TiRuSn (space group Pnma) | DFT (r2SCAN) | magnitude of the spin contribution to the titanium magnetic moment in the presence of SOC: 0.34 μ_B | net spin moment with SOC: 0.41 μB per formula unit
monoclinic SrPdIO$_{6}$ (space group C2, monoclinic) | DFT (r2SCAN) | magnitude of the spin contribution to the palladium magnetic moment in the presence of SOC: 0.55 μ_B
orthorhombic Tl$_{2}$CuCl$_{2}$F$_{2}$ (space group Cmce, orthorhombic) | r2SCAN+rVV10 | magnitude of the spin contribution to the copper magnetic moment in the presence of SOC: 0.67 μ_B